Simulation summary

r²SCAN run on Sr3ZnGe2O8 (space group P-3m1) finished: Vzz at the Zn nucleus = -1.58 ×10²¹ V/m², ηQ(Zn) = 0.00, unsigned quadrupole coupling constant (QCC) of Zn = 4.65 MHz, highest zero-field quadrupole resonance frequency of the Zn nuclei = 1.40 MHz, Vzz at the Ge nucleus = -7.71 ×10²¹ V/m², ηQ(Ge) = 0.00
r²SCAN run on monoclinic Au1 S2 Sc1 (space group No. 15) finished: Vzz at the Sc nucleus = 1.60 ×10²¹ V/m², ηQ(Sc) = 0.43, unsigned quadrupole coupling constant (QCC) of Sc = 8.50 MHz, highest zero-field quadrupole resonance frequency of the Sc nuclei = 1.79 MHz, Vzz at the S nucleus = 7.25 ×10²¹ V/m², ηQ(S) = 0.09
r2SCAN shifted to the HSE06 gap run on orthorhombic Ba2 O5 W1 (space group No. 62) finished: na(589 nm) = 2.10, RI at 589 nm (along b) = 2.14, n (E ∥ c, λ = 589 nm) = 2.13
HSE run on monoclinic Br1 Ca1 Cl1 (space group No. 11) finished: calculated band gap = 6.0 eV